Computed values

We ran r2SCAN meta-GGA on orthorhombic silver gallate in #33 (remark: By 300 K the gap moves by over half of itself, which is too much for a theory of second order) and found that its band edge's slope at 300 K (conduction edge at a fixed lattice) is 0.00 meV/K, its band edge's zero point shift (conduction edge at a fixed lattice) is -53 meV and its band edge's shift at 300 K (conduction edge at a fixed lattice) is -43 meV. When SrZn2O3 in Immm is calculated with r2SCAN meta-GGA, the band edge's slope at 300 K (conduction edge at a fixed lattice) is -0.24 meV/K, the band edge's zero point shift (conduction edge at a fixed lattice) is -128 meV and the band edge's shift at 300 K (conduction edge at a fixed lattice) is -166 meV. When monoclinic Al$_{2}$Te$_{2}$IBr in #8 is calculated with r2SCAN meta-GGA, the band edge's slope at 300 K (valence edge at a fixed lattice) is 0.35 meV/K, the band edge's zero point shift (valence edge at a fixed lattice) is 55 meV and the band edge's shift at 300 K (valence edge at a fixed lattice) is 138 meV.